Calculations on Mg₃CdS₃Se [#8] with DFT-PBEsol yield an average high-frequency dielectric constant of 4.762 and a directionally averaged long-wavelength refractive index of 2.182.
Calculations on KTlTeSe₄ [#8] with HLE16 yield an average high-frequency dielectric constant of 7.461 and a directionally averaged long-wavelength refractive index of 2.732.
Calculations on ZnSiN2 [R3m] with DFT-r2SCAN (remark: doubtful) yield an average high-frequency dielectric constant of 5.265, a lattice thermal conductivity at 300 K, averaged over x, y and z of 59.51 W/m·K, a κ_L (⊥ c, 300 K) of 66.39 W/m·K, a c-axis κ_lat at 300 K of 45.75 W/m·K, an isotopically pure lattice thermal conductivity κ_pure at 300 K, averaged over x, y and z of 68.32 W/m·K and a directionally averaged long-wavelength refractive index of 2.295. Measurements on ZnSiN2 (Pna21) find a refractive index of 2.179 (film, at 676.4 nm, in the basal plane, TE min guided mode, assumed to be n_x).
With DFT-PBEsol, we obtain for Ba₃Zr₂PbO₉ [#164] ((0001) in-plane biaxial strain of -1.5%) an average high-frequency dielectric constant of 5.064, a directionally averaged long-wavelength refractive index of 2.250 and a birefringence (n_e − n_o) of 0.018.